Simulation summary

C1 Ni2 Si1 Y2 [Immm, No. 71] was studied in DFT-r2SCAN, where its C44 equals 19.3 GPa, its C55 equals 35.9 GPa and its C66 equals 64.7 GPa.
Cr2 Li2 N8 O1 Sr6 [P-1, No. 2] was studied in DFT-r2SCAN, where its C44 equals 58.1 GPa, its C55 equals 48.4 GPa, its C66 equals 55.4 GPa, its C14 equals 0.8 GPa, its C15 equals 4.4 GPa and its C16 equals -1.9 GPa.